First-principles data

Q: What does r2SCAN with HSE06 band edges give for a carbon-for-phosphorus substitution in cubic Sn$_2$Ag$_3$Si$_3$P$_6$ (space group I$\bar{4}$3m, cubic) (defect formation energy minimized over growth conditions)?
A: The formation energy with Fermi level in mid gap is 1.46 eV.

Task: estimate the r2SCAN with HSE06 band edges result for Ga on Zr's site in HfZrO4 (space group P21) (in the growth that favours it most) (remark: further charges may be stable).
Answer: formation energy with Fermi level in mid gap 0.63 eV